Calculated properties

With HSE06, we obtain for a defect pair of an In substitutional on Hf and a Ca substitutional on Hf (In_Hf–Ca_Hf) in monoclinic HfO2 [P2_1/c] (remark: the host may rearrange around Ca_Hf–In_Hf(0); the host may rearrange around Ca_Hf–In_Hf(-1)) an acceptor ionization energy (0/-) of 0.91 eV and an acceptor level (0/-) below E_c of 4.78 eV.